Simulation summary

When Ca5Ag2Bi intermetallic (I4/mcm) is calculated with r2SCAN meta-GGA, the cell volume is 975.4 Å³ and the number of formula units Z is 4.
We ran HSE06 hybrid DFT on BaSr2MgAs2O (I4mm) and found that its cell volume is 373.5 Å³ and its number of atoms in the cell is 14.
When Zr2Ta3 intermetallic (R-3m) is calculated with DFT (PBEsol), the cell volume (hexagonal axes) is 286.8 Å³ and the number of formula units Z is 3.
When antifluorite Li2S (Fm-3m) is calculated with DFT (PBEsol), the cell volume is 180.8 Å³ and the number of atoms in the cell is 12.
We ran r2SCAN+rVV10 on SrPb2O2Cl2 (C2/m) and found that its cell volume (14 atoms) is 334.4 Å³ and its volume per atom is 23.88 Å³.
When K2SnCl2I4 (C2/m) is calculated with HSE06 hybrid DFT, the cell volume is 709.0 Å³ and the number of atoms in the cell is 18.
We ran r2SCAN meta-GGA on cobalt gallium germanide (CoGaGe) (Pnma) and found that its cell volume is 172.4 Å³ and its number of atoms in the cell is 12.
When Au2SnBi (Cm) is calculated with PET-MAD-S 1.6 (machine-learned potential), the cell volume is 774.7 Å³ and the number of atoms in the cell is 32.
We ran r2SCAN meta-GGA on sodium carbide (NaC) (Immm) and found that its cell volume (8 atoms) is 140.3 Å³.
When NiAu2Sn4 intermetallic (C2/m) is calculated with MACE-MPA-0 (machine-learned potential), the cell volume (Z = 2) is 318.9 Å³.
We ran r2SCAN meta-GGA on chromium plutonium sulfide (Cr2Pu2S5) (P21/m) and found that its cell volume is 390.6 Å³ and its number of atoms in the cell is 18.
We ran DFT-LDA on SiGe (P63/mmc) and found that its cell volume is 68.91 Å³ and its number of formula units Z is 2.
When In3IrAu2 intermetallic (P4/mmm) is calculated with r2SCAN meta-GGA, the cell volume (6 atoms) is 113.3 Å³.
When platinum nickel germanide (Pt3NiGe4) (Pm) is calculated with r2SCAN meta-GGA, the cell volume is 125.5 Å³ and the number of atoms in the cell is 8.
When calcium antimonide (Ca11Sb10) (I4/mmm) is calculated with r2SCAN+rVV10, the cell volume is 2465 Å³, the number of atoms in the cell is 84 and the volume per atom is 29.35 Å³.
When calcium scandium titanium oxide (CaSc2TiO6) (R-3) is calculated with HSE06 hybrid DFT, the cell volume (hexagonal axes) is 395.2 Å³ and the number of formula units Z is 3.